LDA run on InAl₃P₄ in P4̄m2, tetragonal finished: calculated widest band gap in the vicinity of the Fermi level = 1.464 eV, calculated energy gap between occupied and unoccupied states = 1.464 eV
RS-DDH run on wolframite-type magnesium wolframate, Ti dopant on a W site, site fraction 1/8 (remark: doubtful) finished: calculated widest band gap in the vicinity of the Fermi level = 2.947 eV [experimental value: undoped MgWO4 (wolframite, P2/c): band gap = 4.06 eV (direct, optical absorption)]
rVV10 run on Ga₂AlTe₃ in C2/m, monoclinic, neutral interstitial O atom, calculated in a cell of 36 atoms finished: calculated widest band gap in the vicinity of the Fermi level = 0.911 eV, calculated energy gap between occupied and unoccupied states = 0.911 eV
rev-vdW-DF2 run on ZrSn₂PtS₈ in C2/m, monoclinic, Ga dopant on a Sn site, site fraction 1/4 finished: calculated widest band gap in the vicinity of the Fermi level = 0.608 eV, calculated energy gap between occupied and unoccupied states = 0.000 eV
HSE06+D3(BJ) run on SnPt₃S₄Se₄ in P3m1, trigonal, neutral S-on-Pt antisite (site 2 of 3), calculated in a cell of 48 atoms finished: calculated widest band gap in the vicinity of the Fermi level = 0.504 eV, calculated energy gap between occupied and unoccupied states = 0.504 eV
AK13 run on BaCuBiSe₃ in P1̄, triclinic, Cd dopant on a Cu site, site fraction 1/6 finished: calculated widest band gap in the vicinity of the Fermi level = 1.126 eV, calculated energy gap between occupied and unoccupied states = 0.000 eV
PBEsol run on Cd₄HgS₃Te₂ in Cm, monoclinic, neutral Hg-on-Te antisite (next to 2 Cd and 2 Hg), calculated in a cell of 30 atoms finished: calculated widest band gap in the vicinity of the Fermi level = 0.611 eV, calculated energy gap between occupied and unoccupied states = 0.611 eV
HSE06 run on InGa₄Al₂As₇ in R3m, rhombohedral, neutral missing Ga atom (site 3 of 4), calculated in a cell of 42 atoms (remark: doubtful: the run may have ended in a false, metastable or unconverged electronic or spin state) finished: calculated widest band gap in the vicinity of the Fermi level = 0.338 eV, calculated energy gap between occupied and unoccupied states = 0.000 eV, total magnetization of the cell = 0.000 μB, largest single-site spin moment (m_max) = 0.143 μB